Simulation summary

When Fe$_3$Co$_4$Al (space group P4/mmm) is calculated with r2SCAN + spin-orbit coupling, the orbital moment of Co for c-axis magnetisation is 0.050 μB and the orbital moment of Co for a-axis magnetisation is 0.050 μB.

We ran r2SCAN + spin-orbit coupling on Na$_3$MoCl$_6$ (space group P-31c) and found that its orbital moment of Mo for c-axis magnetisation is -0.055 μB and its Mo orbital moment for magnetization along [1 −1 0] is -0.055 μB.

We ran r2SCAN + spin-orbit coupling on CrCo$_5$ (space group Amm2) and found that its orbital moment μ$_L$ of Cr for b-axis magnetisation is -0.013 μB.

We ran r2SCAN + spin-orbit coupling on V6GaSn (space group Pm-3) and found that its V orbital moment for magnetization along [111] is -0.020 μB and its V orbital moment for magnetization along [2 −1 −1] is -0.021 μB.